First-principles data

Within r2SCAN meta-GGA, monoclinic Cs2RbRuO4 (C2, monoclinic) is found to have an average QTAIM atomic volume of Cs of 35.1 Å3, an average QTAIM atomic volume of Rb of 26.1 Å3, an average QTAIM atomic volume of Ru of 14.9 Å3 and an average QTAIM atomic volume of O of 18.2 Å3.
Within DFT (PBEsol), monoclinic Nb2Mo5 (C2/m, monoclinic) is found to have a V/N of 15.9 A^3/atom.